Compound  Symmetry  Functional  Result
indium(II) sulfide  C2/m  PBE+D3(BJ)  unit cell volume (Z = 4) 183.5 Å³; volume per atom 22.94 Å³
LiCuO  I4/mmm  PET-OMAD-S (machine-learned potential)  unit cell volume (24 atoms) 267.4 Å³
Sc4Pd2Ag  R-3m  PBEsol  unit cell volume (hexagonal axes) 413.4 Å³; number of atoms in the cell 21
TiNb2Si6  C222  PET-OMAD-S (machine-learned potential)  unit cell volume (18 atoms) 255.9 Å³
Gd2Ni3Si5  Ibam  r2SCAN  unit cell volume 602.0 Å³; number of atoms in the cell 40
Y3Sc4Pd4  Immm  r2SCAN  unit cell volume (22 atoms) 491.0 Å³
Ni2Cu3Al3  C2/m  r2SCAN  unit cell volume (16 atoms) 195.5 Å³
CdGeAl2O5  P3m1  r2SCAN+rVV10  unit cell volume 98.72 Å³; number of atoms in the cell 9
Hg2GeSiP4  I-4  HSE06  unit cell volume 347.7 Å³; number of formula units Z 2
Ta4ReMo2Ir  Pmmm  PBEsol  unit cell volume (Z = 1) 128.6 Å³
Sn3GeS4Se4  P-3m1  PET-OMAD-S+D3(BJ) (machine-learned potential)  unit cell volume 257.9 Å³; number of atoms in the cell 12
PtRh5Al6  Cmmm  PET-OMat-S (machine-learned potential)  unit cell volume (24 atoms) 329.4 Å³; volume per atom 13.73 Å³